crystal & space group & case & functional & remark & result \\
\hline
InGaS$_3$ & Cmc2$_1$, No. 36 & Mg$_\text{In}$ defect & r2SCAN+rVV10 with HSE06 band edges & further charges may be stable & luminescence band width at 300 K for capture of an electron by the defect with charge 0 0.40 eV \\
Ba$_3$Si$_2$As$_4$ & C2/c, No. 15 & V$_\text{As}$ defect, crystallographic site 8f, atomic coordinates (0.24, 0.43, 0.25) & r2SCAN+rVV10 with HSE06 band edges & further charges may be stable & luminescence band width at 300 K for capture of an electron by the defect with charge +3 0.43 eV \\
Sr3InRhO6 & R-3c & La on Sr's site & r2SCAN with HSE06 band edges & further charges may be stable & emission FWHM at 300 K for hole capture in charge state 0 0.68 eV \\
ZnCN$_2$ & I$\bar{4}$2d, No. 122 & Li$_\text{Zn}$ defect & r2SCAN with HSE06 band edges & further charges may be stable & luminescence band width at 300 K for capture of an electron by the defect with charge 0 0.55 eV \\
Al4(P2S6)3 & C2 & Cl on S's site, site 4c at 0.08 0.02 0.76 & r2SCAN+rVV10 with HSE06 band edges & further charges may be stable & emission FWHM at 300 K for hole capture in charge state -1 0.43 eV \\
Sr5Ge2N6 & C2/c & V on Ge's site & r2SCAN with HSE06 band edges & further charges may be stable & emission FWHM at 300 K for hole capture in charge state 0 0.55 eV \\
xenotime ErPO$_4$ & - & Zr$_\text{Er}$ defect & r2SCAN with HSE06 band edges & - & emission FWHM at 300 K for hole capture in charge state 0 0.71 eV \\
Cs2LiScCl6 & R-3m & Li on Sc's site, site 3a at 0 0 0 & r2SCAN+rVV10 with HSE06 band edges & further charges may be stable & luminescence band width at 300 K for capture of an electron by the defect with charge -1 0.73 eV \\
BaWTeO$_5$F$_2$ & P2$_1$/c, No. 14 & Cl$_\text{O}$ defect, at (0.27, 0.74, 0.77) on a 4e lattice site & r2SCAN with HSE06 band edges & - & emission FWHM at 300 K for hole capture in charge state 0 0.66 eV \\
ordered Hf$_{0.5}$Zr$_{0.5}$O$_2$ & P2$_1$, No. 4 & S$_\text{O}$ defect, crystallographic site 2a located at 0.43, 0.14, 0.37 & r2SCAN with HSE06 band edges & further charges may be stable & luminescence band width at 300 K for capture of an electron by the defect with charge +2 0.95 eV \\
α-Al$_2$O$_3$ & R$\bar{3}$c, No. 167 & Ru$_\text{Al}$ defect & r2SCAN with HSE06 band edges & further charges may be stable & emission FWHM at 300 K for hole capture in charge state -1 0.77 eV \\
YOF & Pnma, No. 62 & F$_\text{O}$ defect & r2SCAN with HSE06 band edges & further charges may be stable & emission FWHM at 300 K for hole capture in charge state 0 0.73 eV \\
ZnSe & - & W$_\text{Zn}$ defect & DD-RSH-CAM & - & luminescence band width at 300 K for capture of an electron by the defect with charge +2 0.35 eV \\
Sr$_3$WN$_4$ & Pmn2$_1$, No. 31 & Ce$_\text{Sr}$ defect, site 4b, x/a = 0.24, y/b = 0.33, z/c = 0.5 & r2SCAN with HSE06 band edges & further charges may be stable & luminescence band width at 300 K for capture of an electron by the defect with charge +2 0.48 eV \\
BaTa$_6$O$_{16}$ & Amm2, No. 38 & V$_\text{Ba}$ defect & r2SCAN with HSE06 band edges & By its imaginary polar vibration the perfect crystal would distort at 0 K, and these numbers are for the undistorted form & luminescence band width at 300 K for capture of an electron by the defect with charge -1 0.70 eV \\
Bi$_2$MgO$_4$ & C2/m, No. 12 & Mg$_\text{i}$ defect & r2SCAN with HSE06 band edges & further charges may be stable & emission FWHM at 300 K for hole capture in charge state +1 0.47 eV \\
Sr$_2$InNbO$_6$ & P2$_1$/c, No. 14 & Ti$_\text{Nb}$ defect & r2SCAN with HSE06 band edges & further charges may be stable & luminescence band width at 300 K for capture of an electron by the defect with charge 0 0.64 eV \\
Y2Te3 & R-3m & Te vacancy, site 6c at 0 0 0.22 & r2SCAN+rVV10 with HSE06 band edges & further charges may be stable & luminescence band width at 300 K for capture of an electron by the defect with charge +2 0.33 eV \\
CaZr$_2$TeO$_8$ & Cmmm, No. 65 & Ni$_\text{Zr}$ defect & r2SCAN with HSE06 band edges & - & luminescence band width at 300 K for capture of an electron by the defect with charge -1 0.69 eV \\
calcite-type ScBO$_3$ & - & V$_\text{B}$ defect & r2SCAN with HSE06 band edges & - & luminescence band width at 300 K for capture of an electron by the defect with charge -2 0.70 eV \\
Sr$_3$WO$_6$ & P2$_1$/c, No. 14 & Ho$_\text{Sr}$ defect, crystallographic site 2a located at 0, 0, 0 & r2SCAN with HSE06 band edges & further charges may be stable & emission FWHM at 300 K for hole capture in charge state 0 0.65 eV \\
ZnIn$_2$Se$_2$S$_2$ & P1, No. 1 & V$_\text{Zn}$ defect & r2SCAN+rVV10 with HSE06 band edges & further charges may be stable & luminescence band width at 300 K for capture of an electron by the defect with charge -1 0.33 eV \\
Y$_3$ScO$_6$ & R$\bar{3}$, No. 148 & Sc$_\text{i}$ defect & r2SCAN with HSE06 band edges & - & emission FWHM at 300 K for hole capture in charge state +2 0.65 eV \\
K4GeSe4 & P-43n & K vacancy, site 8e at 0.15 0.15 0.15 & r2SCAN+rVV10 with HSE06 band edges & further charges may be stable & luminescence band width at 300 K for capture of an electron by the defect with charge 0 0.47 eV \\
monoclinic AlNbO4 & C2/m & N on O's site, site 4i at 0.36 0 0.3 & r2SCAN with HSE06 band edges & - & luminescence band width at 300 K for capture of an electron by the defect with charge 0 0.70 eV \\
Cs$_2$Te$_2$ & Pbam, No. 55 & As$_\text{Te}$ defect & r2SCAN+rVV10 with HSE06 band edges & - & emission FWHM at 300 K for hole capture in charge state -1 0.30 eV \\
Mg$_2$GaPN$_4$ & Pmn2$_1$, No. 31 & Co$_\text{Mg}$ defect & r2SCAN with HSE06 band edges & - & luminescence band width at 300 K for capture of an electron by the defect with charge +1 0.51 eV \\
Sr2ZnP2 & Ibam & P vacancy & r2SCAN+rVV10 with HSE06 band edges & further charges may be stable & luminescence band width at 300 K for capture of an electron by the defect with charge +2 0.36 eV \\
zircon LuVO$_4$ & - & Zr$_\text{Lu}$ defect & r2SCAN with HSE06 band edges & further charges may be stable & emission FWHM at 300 K for hole capture in charge state 0 0.66 eV \\
ordered ZnTe$_{0.2}$Se$_{0.8}$ & I$\bar{4}$m2, No. 119 & vanadium at the Zn position, at (0, 0, 0.19) on a 4e lattice site & r2SCAN with HSE06 band edges & - & emission FWHM at 300 K for hole capture in charge state 0 0.30 eV \\
double perovskite Ca$_2$MgWO$_6$ & - & F$_\text{O}$ defect, at (0.26, 0.72, 0.45) on a 4e lattice site & r2SCAN with HSE06 band edges & further charges may be stable & emission FWHM at 300 K for hole capture in charge state 0 0.72 eV \\
2H-YCuO2 & P63/mmc & Zr on Y's site & r2SCAN with HSE06 band edges & - & emission FWHM at 300 K for hole capture in charge state -1 0.53 eV \\